Calculated properties

| Formula | Functional | Cell volume [Å³] | Number of atoms in the cell |
|---|---|---|---|
| D022 Ni3V | MACE-MPA-0 (machine-learned potential) | 90.66 | 8 |